{"compound": "Cl1 F1 Lu1 O6 S2 Sc1", "space_group": "#6", "method": "PBEsol", "conventional cell volume (12 atoms) [Å³]": 194.5}
{"compound": "AuMg3Zn2", "space_group": "Amm2", "method": "vdW-DF3-opt2", "cell volume V (12 atoms) [Å³]": 207.0}
{"compound": "Ba2 Pb1", "space_group": "#225", "method": "r²SCAN", "cell volume [Å³]": 611.2, "number of atoms in the cell": 12, "volume per atom [Å³]": 50.93}
{"compound": "Mn2 Mo1 O6", "space_group": "#13", "method": "r2SCAN+U", "conventional cell volume (18 atoms) [Å³]": 206.1}
{"compound": "ordered V₃W₀.₅Mo₀.₅", "space_group": "#123", "method": "SevenNet-l3i5 (machine-learned potential)", "unit cell volume (8 atoms) [Å³]": 112.2, "volume per atom [Å³]": 14.03}
{"compound": "Ti6Ir5Cu", "space_group": "Immm", "method": "r²SCAN", "volume of the unit cell (Z = 2) [Å³]": 354.0, "volume per atom [Å³]": 14.75}
{"compound": "Br2 Cl2 Ga1 In1", "space_group": "#12", "method": "LDA", "volume of the conventional unit cell [Å³]": 301.1, "number of formula units Z": 2}
{"compound": "Rb2OsO4", "space_group": "I-42m", "method": "LDA", "unit cell volume [Å³]": 313.1, "number of formula units Z": 2}
{"compound": "Ir1 Ru2", "space_group": "#187", "method": "optB88-vdW", "unit cell volume [Å³]": 84.52, "number of formula units Z": 2}
{"compound": "Co1 Hf1 Mg1 Ni1", "space_group": "#216", "method": "r²SCAN", "cell volume [Å³]": 235.7, "number of formula units Z": 4}
{"compound": "N3 Nb2 Ta1", "space_group": "#194", "method": "SCAN", "unit cell volume (Z = 2) [Å³]": 128.8, "volume per atom [Å³]": 10.73}
{"compound": "LaAuSi", "space_group": "P63mc", "method": "rSCAN", "remark": "doubtful", "volume of the conventional unit cell [Å³]": 139.9, "number of formula units Z": 2}
{"compound": "FeCo2PtN", "space_group": "P4/mmm", "method": "LDA", "volume of the unit cell [Å³]": 52.03, "number of atoms in the cell": 5}
{"compound": "B3 Mn5", "space_group": "#140", "method": "r²SCAN", "volume of the conventional unit cell [Å³]": 291.5, "number of atoms in the cell": 32}
{"compound": "SrYAgTe3", "space_group": "Cmcm", "method": "r²SCAN", "conventional cell volume [Å³]": 750.0, "number of atoms in the cell": 24}
{"compound": "Hg1 Pb1 S1 Te1", "space_group": "#25", "method": "PET-OMAD-S (machine-learned potential)", "unit-cell volume (8 atoms) [Å³]": 276.6}